When BiMgCa2Sb (#36) is calculated with r2SCAN+rVV10, the polar well depth upper bound is 40.4 meV/atom and the non-polar reference's energy above the crystal is 40.4 meV/atom. When the (210) surface of Zr2N (P42/mnm) is calculated with r2SCAN meta-GGA, the surface energy is 2.0 J/m². When InSr2Ba (#71) is calculated with r2SCAN meta-GGA, the field gradient Vzz (Sr) is 4.32 ×10²¹ V/m², the quadrupole coupling size (Sr) is 31.9 MHz and the highest NQR line (Sr) is 5.31 MHz. We ran r2SCAN meta-GGA on SnZn2Sc5 (#140) and found that its electrons per atom (filled shells, Sc 3d) is 1.9, its band centre from the Fermi level (filled shells, Sc 3d) is -1.18 eV, its electrons per atom (filled shells, Zn 3d) is 9.9, its band centre from the Fermi level (filled shells, Zn 3d) is -7.15 eV, its electrons per atom (filled shells, Sn 5s) is 1.4 and its band centre from the Fermi level (filled shells, Sn 5s) is -7.66 eV.